Q: What does r2SCAN give for cesium vanadium oxide (CsV3O8) (P21/m, No. 11) (at 300 K)?
A: The κ_L along a in a single 100 nm grain is 1.9 W/mK, the intragrain lattice thermal conductivity along b for a grain size of 100 nm is 1.8 W/mK and the κ_L along c in a single 100 nm grain is 0.66 W/mK.

Task: estimate the r2SCAN result for La2Ag2O2TeSe (P4mm) (at 300 K).
Answer: κ_L along a in a single 100 nm grain 1.7 W/mK, intragrain lattice thermal conductivity along b for a grain size of 100 nm 1.7 W/mK and κ_L along c in a single 100 nm grain 0.41 W/mK

Task: estimate the r2SCAN+rVV10 result for barium cadmium bromide (Ba2CdBr6) (P21/c, No. 14) (at 300 K).
Answer: κ_L along a in a single 100 nm grain 0.49 W/mK, intragrain lattice thermal conductivity along b for a grain size of 100 nm 0.56 W/mK and κ_L along c in a single 100 nm grain 0.52 W/mK

Q: What does r2SCAN give for magnesium aluminum chromium sulfide (Mg2Al3CrS8) (R-3m, No. 166) (at 600 K)?
A: The κ_L along a in a single 100 nm grain is 3.9 W/mK, the intragrain lattice thermal conductivity along b for a grain size of 100 nm is 3.9 W/mK and the κ_L along c in a single 100 nm grain is 4.3 W/mK.